DFT results

When CdVO3 (No. 62) (at T = 600 K) is calculated with r2SCAN+U, the κL along a in a single 100 nm grain is 1.2 W/m-K, the b-axis lattice thermal conductivity of a single 100 nm grain is 2.5 W/m-K and the κL along c in a single 100 nm grain is 1.2 W/m-K.
We ran N12-SX on Ba2InO3Br (100) (No. 129) (slab thickness = 10.6 Å) and found that its calculated band-gap energy is 2.69 eV.
When C6H12F6N2OSi (P21) is calculated with r2SCAN+rVV10, the electron band mass is 6.80 m_0.
When W7Mo5 (Cmmm) is calculated with r2SCAN, the unscreened free-carrier plasma energy ħω_p is 7.32 eV, the lowest volume plasmon energy Ep is 10.63 eV, the solar energy absorption of an opaque layer is 36 %, the VLT (10 nm film) is 16 %, the spectral width of the hyperbolic regime is 0.00 eV and the mean ε2 over 800–2500 nm (interband only, no Drude term) is 21.
We ran r2SCAN on Mo8Pd (No. 139) and found that its enthalpy of formation is 0.12 eV/atom.
We ran r2SCANh on ZnAlON (No. 92) and found that its net spin moment is 0.00 μ_B/atom.
We ran r2SCAN on the neutral point defect V_Ce in CeNi2Sb2 (No. 129) (Ce-rich limit) and found that its formation energy before geometry optimization is 4.26 eV and its change in total magnetic moment is 1.2 μB.
We ran HSE06 on ScSbCr2O6 (No. 146) (remark: not the ground state) and found that its mean atomic volume is 11.1 Å^3/atom.
We ran r2SCAN with HSE06 band edges on O on S's site in Cu2S (P43212) (in the growth that favours it most) and found that its formation energy with the Fermi level at midgap is 1.13 eV.
We ran r2SCAN+rVV10 on tetragonal ZrO2(001)/tetragonal Zr3GeO8(001) and found that its W_sep is 3.25 J/m2, its shortest interatomic distance across the interface is 2.13 Å and its interface dipole potential step ΔV is 0.258 eV.
We ran r2SCAN on Ca2MgSbN (No. 123) and found that its bulk modulus B is 68 GPa.
We ran r2SCAN+rVV10 on the (010) surface of Hg8Bi (P-1) and found that its WF is 4.30 eV.
When BaV2F8 (No. 12) is calculated with r2SCAN+U, the nearest-neighbour V–F distance is 1.89 Å and the nearest-neighbour Ba–F distance is 2.79 Å.
We ran r2SCAN on K2SnF6·H2O (No. 70) and found that its average K Bader charge is 0.91 e, its average Sn Bader charge is 2.82 e, its average O Bader charge is -1.17 e, its average H Bader charge is 0.58 e and its average F Bader charge is -0.78 e.
When Zn2SiTe4 (No. 121) is calculated with HSE06, the ε∞ is 7.75, the optical index n is 2.78, the birefringence δ is 0.034, the below-bandgap Fresnel reflectance is 0.222 and the high-frequency polarizability α∞ is 34.5 Å³ per formula unit.
When the point defect V_Sb in Sr2MgSb2 (No. 36) (crystallographic site 4a located at 0, 0.44, 0.79) is calculated with HSE06, the (2+/+) thermodynamic transition level above the valence band edge is 0.51 eV, the (2+/+) thermodynamic transition level below the conduction band edge is 0.86 eV, the (+/0) thermodynamic transition level above the valence band edge is 1.34 eV and the (+/0) thermodynamic transition level below the conduction band edge is 0.02 eV.
When Pd2Ag3Au (Cmmm) is calculated with r2SCAN, the stiffness coefficient c44 is 61.9 GPa, the stiffness coefficient c55 is 58.1 GPa and the stiffness coefficient c66 is 46.1 GPa.
When CrRhBr6 (No. 5) is calculated with r2SCAN + SOC, the orbital moment μL of Cr for b-axis magnetisation is 0.012 μB and the orbital moment μL of Rh for b-axis magnetisation is -0.002 μB.
When amorphous Hf57La43 oxynitride with 32% N is calculated with r2SCAN (remark: a learned potential made the glass), the low-frequency dielectric constant is 24.678.
We ran r2SCAN on Sr2AmSbO6 (No. 14) and found that its calculated band-gap energy is 0.52 eV.
We ran phonons alone in PBEsol, at 300 K on Ca2Cu9Au (No. 47) and found that its electron mean free path at 300 K is 17.1 nm.
When ordered V3Ge0.5Si0.5 (No. 200) is calculated with r2SCAN, the crystallographic density Dx is 6.48 g/cm^3, the E_hull (compound itself excluded from the hull) is -1 meV/atom, the atomization energy per atom is 5.02 eV/atom and the density of states at the Fermi level is 1.13 per eV per atom.
We ran HSE06 + SOC on electrons in ordered Sr0.8Ca0.2Te (No. 139) and found that its thermoelectric power at 600 K and a carrier density of 1e+18 cm⁻³ is -563 μV K⁻¹, its thermoelectric power at 600 K and a carrier density of 1e+19 cm⁻³ is -366 μV K⁻¹, its thermoelectric power at 600 K and a carrier density of 1e+20 cm⁻³ is -178 μV K⁻¹ and its thermoelectric power at 600 K and a carrier density of 1e+21 cm⁻³ is -49 μV K⁻¹.
When Zr8Sn (No. 139) is calculated with r2SCAN, the stiffness coefficient c11 is 152 GPa, the stiffness coefficient c12 is 66.8 GPa, the stiffness coefficient c13 is 79.9 GPa, the stiffness coefficient c33 is 123 GPa, the stiffness coefficient c44 is 63.9 GPa and the stiffness coefficient c66 is 25.8 GPa.